r²SCAN+U gives Co1 Hg1 O2 [P2/m, #10] a unit cell volume of 113.9 Å³ and a number of formula units Z of 2.